First-principles data

Within r2SCAN, Y3Os2O10 (#2) is found to have a net moment of 1.00 μB/formula unit.

ZnGa2SiN4 (Pmn21) was studied in r2SCAN, where its net moment equals 0.00 μB/formula unit.

Within HSE06+D3, CdI2-type MnI2 is found to have a net moment of 0.00 μB/formula unit.

Within r2SCAN+U, KZrVF7 (#52) (remark: the magnetic order is undecided) is found to have a net moment of 3.0 μB/formula unit.

Ti2VC3 (#194) was studied in r2SCAN, where its net moment equals 0.62 μB/formula unit.

double perovskite Cs2AgInF6 (#225) was studied in HSE06, where its net moment equals 0.00 μB/formula unit.

Bi2NiS5 (C2/m) was studied in r2SCAN+rVV10, where its net moment equals 0.00 μB/formula unit.

Within r2SCAN, NaBF4 (#81) is found to have a net moment of 0.00 μB/formula unit.

Nb3WMo6 (P21/m) was studied in r2SCAN, where its net moment equals 0.00 μB/formula unit.

rutile VO2 (P42/mnm) was studied in BLYP, where its net moment equals 1.00 μB/formula unit.

Within HSE06, Cu3HgZn2GaSiTe8 (P2) is found to have a net moment of 0.00 μB/formula unit.

YAg2BS4 (I-42m) was studied in r2SCAN, where its net moment equals 0.00 μB/formula unit.